Computed values

At the r2SCAN+rVV10 level, a cubic cadmium sulfide (111)A/orthorhombic Ag2BaSnSe4(010) stack shows a work of separation of 0.648 J/m², a shortest distance across of 2.50 Å and an interface dipole of -0.412 eV.

According to r2SCAN+rVV10, CuAu(101) on a TiO2-terminated strontium titanate (001) substrate (remark: this method failed a lab check: a work of adhesion's change between two substrates) has a work of separation of 1.10 J/m², a work of adhesion (at most twice the metal's surface energy) of 1.10 J/m² and a contact angle of 103 degrees.

At the r2SCAN+rVV10 level, a hexagonal niobium nitride (10-10)/cubic barium zirconate (100) stack (remark: this method failed a lab check: work of separation) shows a work of separation of 1.92 J/m².

According to r2SCAN+rVV10, P-4m2 Si3Ge(112) [diamond structure (110)] on Ia-3 Gd2O3(110) has a work of separation of 1.97 J/m², a shortest distance across of 1.71 Å and an interface dipole of 3.43 eV.

At the r2SCAN+rVV10 level, Pnma Ru4Si3(001) on Fm-3m CaF2(110) (remark: this method failed a lab check: work of separation) shows a work of separation of 1.06 J/m².

At the r2SCAN+rVV10 level, an antiperovskite Ti3AlN(100)/cubic HfRu(100) stack shows a work of separation of 4.40 J/m², a shortest distance across of 2.31 Å and a contact potential of 0.20 eV.

According to r2SCAN+rVV10, a hexagonal tantalum disulfide (0001)/cubic ZrRh3(111) stack has a work of separation of 2.78 J/m², a shortest distance across of 2.37 Å and a contact potential of 1.51 eV.

At the r2SCAN+rVV10 level, zinc(0001) on a Ti-terminated Ti2AlN(0001) substrate (remark: this method failed its lab check) shows a work of separation of 3.40 J/m², a work of adhesion (at most twice the metal's surface energy) of 1.15 J/m² and a contact angle of 0 degrees.

According to r2SCAN+rVV10, a monoclinic lanthanum disilicate (011)/M'-GdTaO4(001) stack has a work of separation of 1.08 J/m², a shortest distance across of 2.20 Å and an interface dipole of -1.98 eV.

According to r2SCAN+rVV10, a fcc copper(110)/rhombohedral zinc hexafluorostannate (01-12) stack, fit 2 (remark: this method failed a lab check: work of separation) has a work of separation of 0.502 J/m².

According to r2SCAN+rVV10, a tetragonal tin monoxide (001)/hexagonal zinc oxide (11-20) stack has a work of separation of 0.789 J/m², a shortest distance across of 2.70 Å and an interface dipole of -1.16 eV.

According to r2SCAN+rVV10, bilayer CdC4N2H4Cl2 has a work of separation of 0.321 J/m², a shear stiffness of 16.7 GPa/nm and a gap between the layers' outermost nuclei of 1.96 Å.

At the r2SCAN+rVV10 level, Pnma MoO3(100) on F-43m GaAs(110) shows a work of separation of 0.41 J/m², a shortest distance across of 2.01 Å and an interface dipole of 1.23 eV.

At the r2SCAN+rVV10 level, a hexagonal lanthanum fluoride selenide (0001)/rhombohedral yttrium oxyfluoride (0001) stack shows a work of separation of 0.57 J/m², a shortest distance across of 2.34 Å and an interface dipole of 1.13 eV.

At the r2SCAN+rVV10 level, a trigonal dititanium oxide (01-11)/hexagonal gadolinium indate (11-20) stack (remark: this method failed a lab check: work of separation) shows a work of separation of 2.41 J/m².

According to r2SCAN+rVV10, a MAX-phase Zr2InN(0001)/orthorhombic zinc orthostannate (010) [spinel (110)] stack (remark: this method failed a lab check: work of separation) has a work of separation of 4.99 J/m².

At the r2SCAN+rVV10 level, a trigonal IrGe4(10-11)/δ-NbN(100) stack shows a work of separation of 1.76 J/m², a shortest distance across of 2.15 Å and a contact potential of 1.50 eV.

According to r2SCAN+rVV10, P4/mmm CoPt(101) on Fm-3m Mg2Si(111) (remark: this method failed a lab check: work of separation) has a work of separation of 2.10 J/m².

According to r2SCAN+rVV10, antimony(0001) on a tantalum hemicarbide (0001) substrate has a work of separation of 1.95 J/m², a work of adhesion (at most twice the metal's surface energy) of 0.60 J/m², a contact angle of 0 degrees and a spacing of 2.40 Å.

At the r2SCAN+rVV10 level, a γ′-Cu3Al(100)/CsCl-type NdZn(111) stack shows a work of separation of 2.48 J/m², a shortest distance across of 2.45 Å and a contact potential of 1.16 eV.

According to r2SCAN+rVV10, a cubic cobalt disilicide (110)/cubic cadmium selenide (110) stack (remark: this method failed a lab check: work of separation) has a work of separation of 1.03 J/m².

At the r2SCAN+rVV10 level, a CsCl-type NdZn(100)/orthorhombic iridium monosilicide (011) stack shows a work of separation of 3.43 J/m², a shortest distance across of 2.86 Å and a contact potential of -1.79 eV.

According to r2SCAN+rVV10, W(110) on Nb2C(01−11) (anti-CdI2 structure) has a work of separation of 4.87 J/m², a work of adhesion (at most twice the metal's surface energy) of 4.87 J/m², a contact angle of 76 degrees and a spacing of 1.84 Å.

At the r2SCAN+rVV10 level, a tetragonal Nb5Te4(110)/hexagonal manganese arsenide (10-10) stack shows a work of separation of 0.78 J/m², a shortest distance across of 2.72 Å and a contact potential of -0.98 eV.